Formula & Space group & Method & Worst-axis ρ$_{0λ}$ [×10⁻¹⁶ Ω m²] \\
\hline
LaGa$_{2}$Al$_{6}$ & P4/mmm, no. 123 & r2SCAN & 15.5 \\
CaYRh$_{2}$In$_{4}$ & Amm2, no. 38 & r2SCAN & 20.6 \\